Simulation summary

| Compound | Symmetry | Theory | Result |
|---|---|---|---|
| V$_2$WSi$_2$ | P4/mbm, no. 127 | rMS-RPBEl | electronic DOS in a window of about ±0.4 eV centered on the Fermi energy 0.729 states/eV per atom |
| ZrIrIn$_5$ | P4/mmm, no. 123 | PBEsol | electronic DOS in a window of about ±0.4 eV centered on the Fermi energy 0.444 states/eV per atom |
| CdSnBi$_2$ | I$\bar{4}$2d, no. 122 | PBEsol | electronic DOS in a window of about ±0.4 eV centered on the Fermi energy 0.163 states/eV per atom; G$_H$ 12.10 GPa; Hill-averaged Young's modulus 32.72 GPa; single-crystal elastic constant C11 46.60 GPa; single-crystal elastic constant C12 32.24 GPa; single-crystal elastic constant C13 31.49 GPa |
| Ni$_{10}$Al$_2$Se$_3$S | Amm2, no. 38 | r2SCAN+rVV10 | electronic DOS in a window of about ±0.4 eV centered on the Fermi energy 0.513 states/eV per atom; enthalpy of mixing ΔH$_{mix}$ from the I4/mmm end members Ni$_5$AlSe$_2$ and Ni$_5$AlS$_2$ -0.572 meV/atom |